According to r²SCAN, the rubidium silver selenide RbAg5Se3 (space group P4/nbm) has a volume of the unit cell (Z = 2) of 412.6 Å³ and a volume per atom of 22.92 Å³.
At the r2SCAN+rVV10 level, the cobalt rhodium chloride Co2RhCl6 (space group Pnnm) shows a unit-cell volume of 353.7 Å³ and a number of formula units Z of 2.
At the r²SCAN level, the lithium chromium oxide Li2Cr2O7 (space group C2/c) shows a conventional cell volume of 568.9 Å³, a number of atoms in the cell of 44 and a volume per atom of 12.93 Å³.
At the HSE level, the strontium niobium molybdenum oxide Sr2NbMoO6 (space group P-1) shows a unit cell volume of 129.0 Å³ and a number of atoms in the cell of 10.
According to MACE-MPA-0 (machine-learned potential), Ca4Zn3 (space group Fmmm) has a cell volume V of 785.6 Å³ and a number of formula units Z of 4.
According to GGA-PBE, AuCuAl4 (space group Cmme) has a cell volume V of 394.9 Å³ and a number of formula units Z of 4.
At the r²SCAN level, Y2CoGe6 (space group Cmmm) shows a unit cell volume (18 atoms) of 345.1 Å³.
According to GGA-PBEsol, the Ba-Pt-Ga-Sn compound BaPtGaSn2 (space group Imm2) has a volume of the unit cell (10 atoms) of 248.2 Å³ and a volume per atom of 24.82 Å³.
At the OFR2 level, Lu5Ge3 (space group P63/mcm) shows a unit cell volume (Z = 2) of 357.0 Å³.
According to GGA-PBEsol, the radium iridium hydride Ra2IrH4 (space group I4/mmm) has a unit-cell volume (Z = 2) of 261.7 Å³.
At the r2SCAN+rVV10 level, Ge3S3Sc2Te3 (space group R3m) shows a volume of the unit cell (hexagonal axes, Z = 3) of 825.5 Å³ and a volume per atom of 25.02 Å³.
At the r2SCANh level, tetragonal CuO4Rh2 shows a cell volume V of 299.9 Å³ and a number of atoms in the cell of 28.